DFT results

VCrB3 [Cmcm, #63] | r²SCAN | quadrupole coupling size (Cr): 3.19 MHz | highest NQR line (Cr): 1.66 MHz